{"compound": "Ba5VN5", "space_group": "C2/m", "method": "r²SCAN+rVV10", "Ba 5p PDOS per atom integrated over occupied states": 5.9, "barycentre of the filled part of the Ba 5p band referenced to the Fermi energy [eV]": -12.37, "V 3d PDOS per atom integrated over occupied states": 3.4, "barycentre of the filled part of the V 3d band referenced to the Fermi energy [eV]": -2.37, "N 2p PDOS per atom integrated over occupied states": 4.5, "barycentre of the filled part of the N 2p band referenced to the Fermi energy [eV]": -1.43}
{"compound": "LiBC4N4", "space_group": "P-43m", "method": "r2SCAN", "B 2p PDOS per atom integrated over occupied states": 2.3, "occupied B 2p band center relative to the valence band maximum [eV]": -4.37, "C 2p PDOS per atom integrated over occupied states": 2.5, "occupied C 2p band center relative to the valence band maximum [eV]": -1.61, "N 2p PDOS per atom integrated over occupied states": 3.5, "occupied N 2p band center relative to the valence band maximum [eV]": -0.83}
{"compound": "La3PuO7", "space_group": "Cmcm", "method": "r²SCAN+U", "La 5d PDOS per atom integrated over occupied states": 1.1, "occupied La 5d band center relative to the valence band maximum [eV]": -2.42, "La 4f PDOS per atom integrated over occupied states": 0.2, "occupied La 4f band center relative to the valence band maximum [eV]": -1.40, "Pu 6d PDOS per atom integrated over occupied states": 1.5, "occupied Pu 6d band center relative to the valence band maximum [eV]": -3.33}
{"compound": "NaGd2OsO6", "space_group": "P2_1/c", "method": "r2SCAN", "O 2p PDOS per atom integrated over occupied states": 4.9, "occupied O 2p band center relative to the valence band maximum [eV]": -3.47}
{"compound": "K2CeSc2Se6", "space_group": "C2/m", "method": "r²SCAN+rVV10", "K 3p PDOS per atom integrated over occupied states": 6.0, "occupied K 3p band center relative to the valence band maximum [eV]": -13.19, "Ce 5d PDOS per atom integrated over occupied states": 2.2, "Ce 4f PDOS per atom integrated over occupied states": 1.0, "occupied Ce 4f band center relative to the valence band maximum [eV]": -0.65, "Sc 3d PDOS per atom integrated over occupied states": 1.6}
{"compound": "Ca3Hf2ZrP6", "space_group": "C2/m", "method": "r2SCAN", "Hf 5d PDOS per atom integrated over occupied states": 2.8, "Zr 4d PDOS per atom integrated over occupied states": 2.8, "P 3p PDOS per atom integrated over occupied states": 4.3, "barycentre of the filled part of the P 3p band referenced to the Fermi energy [eV]": -2.51}
{"compound": "TiAg3Au6", "space_group": "P2_1/m", "method": "r2SCAN", "Ti 3d PDOS per atom integrated over occupied states": 2.9, "barycentre of the filled part of the Ti 3d band referenced to the Fermi energy [eV]": -2.07, "Ag 4d PDOS per atom integrated over occupied states": 9.9, "barycentre of the filled part of the Ag 4d band referenced to the Fermi energy [eV]": -4.60, "Au 5d PDOS per atom integrated over occupied states": 9.7, "barycentre of the filled part of the Au 5d band referenced to the Fermi energy [eV]": -4.59}
{"compound": "Sc6TiIn5", "space_group": "Cmmm", "method": "r2SCAN", "Sc 3d PDOS per atom integrated over occupied states": 1.9, "barycentre of the filled part of the Sc 3d band referenced to the Fermi energy [eV]": -1.51, "Ti 3d PDOS per atom integrated over occupied states": 2.9, "barycentre of the filled part of the Ti 3d band referenced to the Fermi energy [eV]": -1.09, "In 5s PDOS per atom integrated over occupied states": 1.2, "barycentre of the filled part of the In 5s band referenced to the Fermi energy [eV]": -6.00}